AgHg2O2(NO3) in Pnma | r2SCAN+D4 | unit cell volume (36 atoms): 514.1 Å³
YAcNi2O5 in P4/mmm | r2SCAN+U+rVV10 | unit cell volume: 108.4 Å³ | number of formula units Z: 1
Hg3Zn3S5Te in P3m1 | Stillinger-Weber (force field) | unit cell volume (Z = 1): 285.0 Å³ | volume per atom: 23.75 Å³
LuHS2 in Cmc21 | rev-vdW-DF2 | unit cell volume (Z = 4): 345.6 Å³